With r²SCAN+rVV10, we obtain for RbGaPaBr6 in P-31c, #163 a magnetisation μ0M of 0.033 T. Calculations on the (001) surface of NaScGe2O6 in C2/c (10.7 Å film) with HSE06 yield a calculated direct gap Eg,dir of 3.421 eV. Calculations on Ba11In6O3 in I4/mcm, #140 with r²SCAN yield a highest phonon frequency ω_max of 284 cm-1, an average phonon frequency of 93 cm-1, a ΘD from the first moment of the phonon DOS of 179 K, a width of the widest forbidden frequency range between phonon bands of 8 cm-1, a vibrational energy at 0 K of 17.3 meV/atom and a specific heat at constant volume at 298 K of 0.217 J g⁻¹ K⁻¹. Calculations on GeAsP in C2, #5 (T/K = 600) with r²SCAN+rVV10 yield a κL of 7.1 W m-1 K-1, a lattice thermal conductivity κl in the absence of isotopic disorder of 7.2 W m-1 K-1, a phonon thermal conductivity κph in grains of size 100 nm of 3.4 W m-1 K-1, a thermal diffusivity of the lattice of 4.5 mm²/s, an isochoric heat capacity per unit volume of 1.59 MJ/(m³ K) and a Cv-weighted anharmonic phonon linewidth as % of frequency of 1.4. With r²SCAN, we obtain for Al on Zr's site next to Y on Zr's site in monoclinic ZrO2 in P21/c (remark: the host may rearrange around Al_Zr–Y_Zr(0)) an E(0/-2) - E_VBM of 0.72 eV. Calculations on Cu on Ca's site in CaCuN in P42/mmc (in the growth that favours it most) with r²SCAN with HSE06 band edges yield a charge-state +1 formation energy (EF at the VB maximum) of 4.05 eV, a charge-state 0 formation energy (EF at the VB maximum) of 3.70 eV and a charge-state -1 formation energy (EF at the VB maximum) of 3.77 eV. With HSE06, we obtain for Rb2PaOCl5 in I4mm, #107 a calculated Eg (direct) of 5.19 eV, a calculated band-gap energy (incl. SOC) of 4.92 eV and a calculated min. direct gap (incl. SOC) of 4.94 eV. Calculations on La2S6O21 in P-1, #2 with r²SCAN yield a calculated band gap of 5.06 eV. With HSE06, we obtain for Cs2V4O9 in P4_2/m, #84 a max abs(m) in V atomic spheres of 0.69 Bohr magnetons. Calculations on FrCm2F8 in C2/m, #12 with r²SCAN yield a calculated band gap of 0.00 eV. Calculations on F at the S position (F_{S}) in Cu2SiS3 in Cmc2_1, #36 (position 4a, x/a = 0, y/b = 0.34, z/c = 0.84) with r²SCAN with HSE06 band edges yield an E(+1/0) - E_VBM of 0.76 eV, an E_CBM - E(+1/0) of 1.63 eV, an E(0/-1) - E_VBM of 0.76 eV and an E_CBM - E(0/-1) of 1.63 eV. Calculations on (H3O)Cl in R3m, #160 with r²SCAN+rVV10 yield a volume per atom of 10.8 A^3/atom. With r²SCAN+U shifted to the HSE06 gap, we obtain for CrVO3 in P1, #1 a calculated absorption onset energy minus bandgap of 0.01 eV, an absorption threshold for vertical transitions at α = 10 μm⁻¹ of 2.95 eV, a direct absorption coefficient at 589 nm of 0.00 per μm and an ideal solar conversion efficiency of a 0.5 micron thick PV cell without phonon-assisted absorption of 10.6 %. With PET-MAD-S 1.6 (machine-learned potential), we obtain for Mg6S2Te3Se in Cm an enthalpy of formation of -1.29 eV atom⁻¹. With r²SCAN, we obtain for Sr2AcBiO6 in P21/c a calculated Eg (direct) of 2.84 eV and a calculated band-gap energy (incl. SOC) of 2.34 eV. Calculations on VMnCo4Ga2 in R-3m, #166 with r²SCAN yield an a of 4.034 Å and a lattice parameter c of 19.74 Å.